Computed values

P-3m1 Ta2C(01-11) on P42/mnm MnO2(100)
functional: r2SCAN+rVV10
shortest distance across: 1.99 Å
interface dipole: -2.45 eV

Ni13Al2 in P-1, no. 2
functional: DFT-r2SCAN
net magnetic moment: 0.43 μB per atom

K2LiAlH6 (01-12) in R-3m, no. 166, terminated by K over H, from the bulk band edges
functional: DFT-r2SCAN
surface electron affinity: 0.26 eV

HfNb3C2P2 in P3m1
functional: DFT-r2SCAN
density: 8.073 g/cm³
mean distance to the nearest neighbour: 2.329 Å
lattice constant a: 3.324 Å
lattice constant c: 11.68 Å
mean distance from the Hf site to its 3 nearest neighbours: 2.271 Å

HfZrPd in I4mm, no. 107
functional: DFT-r2SCAN
resistivity times mean free path along worst axis: 13.1 ×10⁻¹⁶ Ω m²

CaCu6Zn6 in Immm, no. 71
functional: DFT-r2SCAN
permittivity at 633 nm (ε1): -20
permittivity at 633 nm (ε2): 11

LiCuHfSe3 in P21/m, no. 11
functional: r2SCAN shifted to the HSE06 gap
refractive index at long wavelengths: 2.86
electronic permittivity: 8.20
refractive index at 589 nm: 3.37
birefringence at long wavelengths: 0.293
birefringence at 589 nm: 0.664
onset of direct absorption at 1 per μm: 1.69 eV

3C-SiC in F-43m, W on Si's site, in the growth that favours it most
functional: r2SCAN with HSE06 band edges
formation energy with Fermi level at valence band top (charge +1): 2.54 eV
formation energy with Fermi level at valence band top (charge 0): 4.43 eV
formation energy with Fermi level at valence band top (charge -1): 7.30 eV

yttrium tantalate in P21/c, no. 14
functional: DFT-r2SCAN
Frohlich coupling (hole): 4.5
Frohlich coupling (electron): 3.6

K2CoF6 in Fm-3m, no. 225
functional: DFT-HSE06
net magnetic moment: 0.11 μB per atom

Sc4O3N in Pm-3m, no. 221, spin-orbit: if heavy
functional: r2SCAN with the coupling to phonons
Sommerfeld coefficient γ in r2SCAN, with any correction for spin-orbit coupling: 9.68 mJ/(mol K²)

RbTaTeO6 in P-31c, no. 163
functional: DFT-r2SCAN
mean electron effective mass: 0.77 electron masses